{"compound": "La4FeSb2Se10", "space_group": "Pbcm", "method": "PBEsol", "unit-cell volume (Z = 4) [Å³]": 1644}
{"compound": "orthorhombic Ba3Nb2O9Sn", "space_group": "Cmmm", "method": "SevenNet-l3i5 (machine-learned potential)", "volume of the conventional unit cell (30 atoms) [Å³]": 437.2, "volume per atom [Å³]": 14.57}
{"compound": "rhombohedral HfMgN2", "space_group": "R-3m", "method": "LDA", "volume of the conventional unit cell (hexagonal axes, Z = 3) [Å³]": 130.2}
{"compound": "YTlSe2", "space_group": "R-3m", "method": "SevenNet-l3i5 (machine-learned potential)", "volume of the unit cell (hexagonal axes, 12 atoms) [Å³]": 356.4}
{"compound": "cubic B3Ba4N6Na", "space_group": "Im-3m", "method": "r2SCAN+rVV10", "unit cell volume (Z = 2) [Å³]": 488.6}
{"compound": "CoGeO3", "space_group": "C2/c", "method": "r2SCAN", "remark": "doubtful: the cell isn't fully relaxed", "conventional cell volume (Z = 8) [Å³]": 439.9, "volume per atom [Å³]": 11.00}
{"compound": "SrMg5Zn12N12", "space_group": "P-31m", "method": "HSEsol", "cell volume (30 atoms) [Å³]": 333.0}
{"compound": "orthorhombic Lu2Pd6Sc3Y", "space_group": "Immm", "method": "r2SCAN", "volume of the conventional unit cell [Å³]": 460.4, "number of formula units Z": 2, "volume per atom [Å³]": 19.18}
{"compound": "cubic Mo3W5", "space_group": "Im-3m", "method": "LDA", "unit cell volume [Å³]": 244.7, "number of formula units Z": 2}
{"compound": "orthorhombic BBaF5", "space_group": "Pmn21", "method": "r2SCAN+rVV10", "unit cell volume (14 atoms) [Å³]": 185.5}
{"compound": "monoclinic NiSi4W", "space_group": "C2/m", "method": "PET-OMat-S (machine-learned potential)", "volume of the conventional unit cell [Å³]": 345.3, "number of atoms in the cell": 24, "volume per atom [Å³]": 14.39}
{"compound": "KScHf2O6", "space_group": "Amm2", "method": "PBE", "unit cell volume (Z = 2) [Å³]": 280.0}